DFT results

Within r2SCAN+rVV10, C24H20N2O10Pb2 (P-1) is found to have a nearest neighbours (H–O) of 0.97 Å, a nearest neighbours (H–C) of 1.08 Å, a nearest neighbours (C–O) of 1.24 Å, a nearest neighbours (N–C) of 1.33 Å, a nearest neighbours (C–C) of 1.39 Å and a nearest neighbours (Pb–O) of 2.35 Å.
NaBaVF6 (P312) was studied in r2SCAN+U, where its nearest neighbours (V–F) equals 1.95 Å, its nearest neighbours (Na–F) equals 2.26 Å and its nearest neighbours (Ba–F) equals 2.61 Å.
Within r2SCAN+rVV10, SmInSnBr6 (P312) is found to have a nearest neighbours (Sm–Br) of 2.86 Å, a nearest neighbours (Sn–Br) of 2.96 Å and a nearest neighbours (In–Br) of 3.24 Å.
CsKPbCl6 (P312) was studied in r2SCAN+rVV10, where its nearest neighbours (Pb–Cl) equals 2.55 Å, its nearest neighbours (K–Cl) equals 3.10 Å and its nearest neighbours (Cs–Cl) equals 3.42 Å.
Within r2SCAN+rVV10, Cs2AgSnBr5 (Cmc21) is found to have a nearest neighbours (Ag–Br) of 2.62 Å, a nearest neighbours (Sn–Br) of 2.78 Å and a nearest neighbours (Cs–Br) of 3.47 Å.
Within r2SCAN meta-GGA, Nb2Pd3Pt4 (C2/m) is found to have a nearest neighbours (Pd–Pt) of 2.74 Å, a nearest neighbours (Nb–Pd) of 2.75 Å and a nearest neighbours (Pt–Pt) of 2.77 Å.
RhGa3 (Cmcm) was studied in r2SCAN meta-GGA, where its nearest neighbours (Rh–Ga) equals 2.55 Å and its nearest neighbours (Ga–Ga) equals 2.56 Å.
Nb5Rh (Cmmm) was studied in r2SCAN meta-GGA, where its nearest neighbours (Nb–Nb) equals 2.77 Å and its nearest neighbours (Nb–Rh) equals 2.78 Å.
ErCoSn (Pnma) was studied in r2SCAN meta-GGA, where its nearest neighbours (Co–Sn) equals 2.63 Å and its nearest neighbours (Er–Co) equals 2.92 Å.
Ca5Si3F (I4/mcm) was studied in r2SCAN meta-GGA, where its nearest neighbours (Ca–F) equals 2.32 Å, its nearest neighbours (Si–Si) equals 2.39 Å and its nearest neighbours (Ca–Si) equals 3.08 Å.
CsGdTe2 (P6_3/mmc) was studied in r2SCAN+rVV10, where its nearest neighbours (Gd–Te) equals 3.13 Å and its nearest neighbours (Cs–Te) equals 3.77 Å.
ErMn6Ge6 (P6/mmm) was studied in r2SCAN meta-GGA, where its nearest neighbours (Mn–Ge) equals 2.51 Å, its nearest neighbours (Ge–Ge) equals 2.54 Å and its nearest neighbours (Er–Ge) equals 2.79 Å.
CaGa2As2 (R-3m) was studied in r2SCAN meta-GGA, where its nearest neighbours (Ga–Ga) equals 2.43 Å, its nearest neighbours (Ga–As) equals 2.52 Å and its nearest neighbours (Ca–As) equals 3.00 Å.
K3CaPu2O6 (C2/m) was studied in r2SCAN+U, where its nearest neighbours (Pu–O) equals 2.32 Å, its nearest neighbours (Ca–O) equals 2.41 Å and its nearest neighbours (K–O) equals 2.76 Å.
Within r2SCAN meta-GGA, Rb2NaPuOF5 (I4mm) is found to have a nearest neighbours (Pu–O) of 1.93 Å, a nearest neighbours (Pu–F) of 2.23 Å, a nearest neighbours (Na–F) of 2.26 Å and a nearest neighbours (Rb–F) of 3.13 Å.
La3RhCu2In3 (P-62m) was studied in r2SCAN meta-GGA, where its nearest neighbours (Rh–In) equals 2.85 Å, its nearest neighbours (Cu–In) equals 2.88 Å and its nearest neighbours (La–Rh) equals 3.05 Å.
Within r2SCAN meta-GGA, TiCu9In2 (R-3m) is found to have a nearest neighbours (Cu–Cu) of 2.42 Å, a nearest neighbours (Cu–In) of 2.77 Å and a nearest neighbours (Ti–Cu) of 2.82 Å.
LiPtTeO6 (P-31c) was studied in r2SCAN meta-GGA, where its nearest neighbours (Te–O) equals 1.95 Å, its nearest neighbours (Pt–O) equals 1.98 Å and its nearest neighbours (Li–O) equals 2.20 Å.
Ra4US6 (R-3c) was studied in r2SCAN+rVV10, where its nearest neighbours (U–S) equals 2.73 Å and its nearest neighbours (Ra–S) equals 3.20 Å.
Within r2SCAN meta-GGA, MnPt5Ag2 (I4/mmm) is found to have a nearest neighbours (Mn–Pt) of 2.74 Å, a nearest neighbours (Pt–Pt) of 2.74 Å and a nearest neighbours (Ag–Ag) of 2.79 Å.
Within r2SCAN+rVV10, KVPS5 (C2/m) is found to have a nearest neighbours (P–S) of 1.99 Å, a nearest neighbours (V–S) of 2.22 Å and a nearest neighbours (K–S) of 3.18 Å.
C20H24N2O14Rb2 (P-1) was studied in r2SCAN+rVV10, where its nearest neighbours (O–H) equals 0.97 Å, its nearest neighbours (C–H) equals 1.08 Å, its nearest neighbours (C–O) equals 1.22 Å, its nearest neighbours (C–C) equals 1.38 Å, its nearest neighbours (C–N) equals 1.39 Å and its nearest neighbours (Rb–O) equals 2.84 Å.
Within r2SCAN meta-GGA, KAg2InF6 (P2_1/c) is found to have a nearest neighbours (In–F) of 2.06 Å, a nearest neighbours (Ag–F) of 2.36 Å and a nearest neighbours (K–F) of 2.50 Å.
Na6HgCl8 (Fm-3m) was studied in r2SCAN meta-GGA, where its nearest neighbours (Hg–Cl) equals 2.70 Å and its nearest neighbours (Na–Cl) equals 2.81 Å.